With r²SCAN with HSE06 band edges, we obtain for Ca on Sr's site in SrCa3Ge2 in Pmc21 (in the growth that favours it most) an energy of defect formation with the Fermi level at the gap centre of -0.01 eV.
With r²SCAN with HSE06 band edges, we obtain for a Zr-for-La substitution (ZrLa) in barium lanthanum tantalum oxide (Ba2LaTaO6) in C2/m, No. 12 (at the chemical potential limit most favorable to the defect) (remark: further charges may be stable) an energy of defect formation with the Fermi level at the gap centre of -1.37 eV.
Calculations on a Sn-on-Ba antisite defect (SnBa) in barium gold tin sulfide (BaAu2SnS4) in C2221, No. 20 (at the chemical potential limit most favorable to the defect) with r²SCAN+rVV10 with HSE06 band edges (remark: further charges may be stable) yield an energy of defect formation with the Fermi level at the gap centre of 1.00 eV.
With r²SCAN with HSE06 band edges, we obtain for a Bi-on-Sc antisite defect (BiSc) in BiSc(BO3)2 in R-3, No. 148 (at the chemical potential limit most favorable to the defect) (remark: further charges may be stable) an energy of defect formation with the Fermi level at the gap centre of 0.47 eV.
With r²SCAN with HSE06 band edges, we obtain for a Mg-for-Be substitution (MgBe) in Be2PN3 in Cmc21, No. 36 (at the chemical potential limit most favorable to the defect) (remark: further charges may be stable) an energy of defect formation with the Fermi level at the gap centre of 1.19 eV.
Calculations on a Mg interstitial (Mg_i) in barium magnesium telluride (BaMgTe2) in Pnma, No. 62 (at the chemical potential limit most favorable to the defect) with r²SCAN+rVV10 with HSE06 band edges (remark: further charges may be stable) yield an energy of defect formation with the Fermi level at the gap centre of 0.58 eV.
Calculations on a F-for-O substitution (FO) in Bi2O2(SeO4) in Ccce, No. 68 (8h site at (0.25, 0, 0.01), in equilibrium with the host's decomposition products) with r²SCAN with HSE06 band edges yield an energy of defect formation with the Fermi level at the gap centre of 0.40 eV.
With r²SCAN with HSE06 band edges, we obtain for a Ge-on-Zn antisite defect (GeZn) in kesterite-type CZGS (at the chemical potential limit most favorable to the defect) (remark: further charges may be stable) an energy of defect formation with the Fermi level at the gap centre of 1.34 eV.
With r²SCAN with HSE06 band edges, we obtain for the Ga vacancy (VGa) in ordered Ga1.75Al0.25O3 in P-1, No. 2 (2i site at (0.09, 0.09, 0.7), under the growth conditions most favorable for the defect) an energy of defect formation with the Fermi level at the gap centre of 4.58 eV.
With r²SCAN with HSE06 band edges, we obtain for F on O's site in kyanite-type Al2GeO5 in P-1 (site 2i at 0.32 0.12 0.32, in the growth that favours it most) an energy of defect formation with the Fermi level at the gap centre of 0.75 eV.
Calculations on the Al vacancy (VAl) in ordered CuAlTe1.5Se0.5 in C2, No. 5 (at the chemical potential limit most favorable to the defect) with r²SCAN+rVV10 with HSE06 band edges (remark: further charges may be stable) yield an energy of defect formation with the Fermi level at the gap centre of 1.24 eV.
Calculations on a N-for-Se substitution (NSe) in rubidium selenide (Rb2Se2) in P-62m, No. 189 (at (0, 0, 0.3), Wyckoff 2e, for the growth condition that minimizes the defect's E_f) with r²SCAN+rVV10 with HSE06 band edges (remark: further charges may be stable) yield an energy of defect formation with the Fermi level at the gap centre of 4.00 eV.
With r²SCAN with HSE06 band edges, we obtain for a Rh interstitial (Rh_i) in rhodium sesquioxide(II) (at the chemical potential limit most favorable to the defect) an energy of defect formation with the Fermi level at the gap centre of 6.05 eV.
With r²SCAN with HSE06 band edges, we obtain for Er on Sm's site in Sm(IO3)3 in P21/c (in equilibrium with the phases into which the crystal would decompose) an energy of defect formation with the Fermi level at the gap centre of 0.17 eV.
With r²SCAN with HSE06 band edges, we obtain for H at an interstitial site (H_i) in karrooite (magnesium dititanate) (at the chemical potential limit most favorable to the defect) (remark: further charges may be stable) an energy of defect formation with the Fermi level at the gap centre of -0.10 eV.
Calculations on a N-for-S substitution (NS) in kesterite silver zinc tin sulfide (at the chemical potential limit most favorable to the defect) with r²SCAN with HSE06 band edges yield an energy of defect formation with the Fermi level at the gap centre of 3.39 eV.
With r²SCAN with HSE06 band edges, we obtain for a S-on-B antisite defect (SB) in AgHg2BS4 in Pmn21, No. 31 (at the chemical potential limit most favorable to the defect) (remark: further charges may be stable) an energy of defect formation with the Fermi level at the gap centre of 2.51 eV.
With r²SCAN with HSE06 band edges, we obtain for interstitial H in CaWO4 in I41/a (in the growth that favours it most) (remark: further charges may be stable) an energy of defect formation with the Fermi level at the gap centre of 1.04 eV.
Calculations on an Al-for-B substitution (AlB) in BN (boron nitride) in F-43m, No. 216 (at the chemical potential limit most favorable to the defect) with r²SCAN with HSE06 band edges yield an energy of defect formation with the Fermi level at the gap centre of 3.00 eV.
With r²SCAN with HSE06 band edges, we obtain for a F-for-O substitution (FO) in RbZn2(HPO4)(PO4) in P-1, No. 2 (2i site at (0.43, 0.7, 0.55), under the growth conditions most favorable for the defect) an energy of defect formation with the Fermi level at the gap centre of 1.14 eV.
With r²SCAN with HSE06 band edges, we obtain for a Mn-for-Mg substitution (MnMg) in CaMgSi2O6 (calcium magnesium metasilicate) in C2/c, No. 15 (at the chemical potential limit most favorable to the defect) (remark: further charges may be stable; Its formation energy is below zero at every Fermi level, so either the crystal takes up this defect in bulk, or a competing phase that would limit it isn't listed) an energy of defect formation with the Fermi level at the gap centre of -0.34 eV.
With r²SCAN with HSE06 band edges, we obtain for a Cl-for-S substitution (ClS) in strontium scandium sulfide (SrSc2S4) in Pnma, No. 62 (Wyckoff position 4c at (0.38, 0.25, 0.53), growth conditions giving the defect its lowest formation energy) an energy of defect formation with the Fermi level at the gap centre of -0.29 eV.
With r²SCAN with HSE06 band edges, we obtain for Fe on Li's site in LiPrO2 in P21/c (in the growth that favours it most) (remark: further charges may be stable) an energy of defect formation with the Fermi level at the gap centre of 0.75 eV.
Calculations on a Cr-for-Bi substitution (CrBi) in strontium bismuth oxide (Sr4Bi2O9) in P21/c, No. 14 (Wyckoff 4e, x = 0.33, y = 0.51, z = 0.84, equilibrated with the competing phases the compound would decompose into) with r²SCAN with HSE06 band edges (remark: further charges may be stable) yield an energy of defect formation with the Fermi level at the gap centre of 0.18 eV.
Calculations on Sn on In's site in Rb2In2(Te4O10)(TeO3)2 in P-1 (site 1a at 0 0 0, in the growth that favours it most) with r²SCAN with HSE06 band edges yield an energy of defect formation with the Fermi level at the gap centre of -0.11 eV.
With r²SCAN+rVV10 with HSE06 band edges, we obtain for a K interstitial (K_i) in potassium cadmium antimonide (KCdSb) in P4/nmm, No. 129 (at the chemical potential limit most favorable to the defect) an energy of defect formation with the Fermi level at the gap centre of 1.10 eV.
Calculations on an Al-for-Sn substitution (AlSn) in titanium tin oxide (Ti2SnO6) in P-31m, No. 162 (at the chemical potential limit most favorable to the defect) with r²SCAN with HSE06 band edges yield an energy of defect formation with the Fermi level at the gap centre of 1.46 eV.
Calculations on the S vacancy (VS) in La3CuSiS7 in P63, No. 173 (Wyckoff position 6c at (0.12, 0.59, 0.28), growth conditions giving the defect its lowest formation energy) with r²SCAN with HSE06 band edges (remark: further charges may be stable) yield an energy of defect formation with the Fermi level at the gap centre of 1.46 eV.
With r²SCAN with HSE06 band edges, we obtain for Be on Ge's site in zinc-blende GeSi in F-43m (in the growth that favours it most) (remark: further charges may be stable) an energy of defect formation with the Fermi level at the gap centre of 1.37 eV.
Calculations on the O vacancy (VO) in cubic hafnium tungstate (4a (0.48, 0.48, 0.48), allowed μ_i giving the lowest defect ΔH_f) with r²SCAN with HSE06 band edges (remark: further charges may be stable) yield an energy of defect formation with the Fermi level at the gap centre of 0.24 eV.
With r²SCAN+rVV10 with HSE06 band edges, we obtain for a N-for-Se substitution (NSe) in AgInSeS in Cc, No. 9 (at the chemical potential limit most favorable to the defect) an energy of defect formation with the Fermi level at the gap centre of 3.58 eV.
With r²SCAN+rVV10 with HSE06 band edges, we obtain for the Br vacancy (VBr) in ordered MgBr0.5Cl1.5 in R-3m, No. 166 (at the chemical potential limit most favorable to the defect) (remark: further charges may be stable) an energy of defect formation with the Fermi level at the gap centre of 0.50 eV.